First-principles data

formula, space group, functional, remark, result
RbInClF3, "Cmcm, orthorhombic", r2SCAN, -, net moment 0.00 μB per formula unit
Fe7Ni, "P-6m2, hexagonal", r2SCAN+rVV10, another spin order may be lower, magnetic moment per formula unit 18.81 μB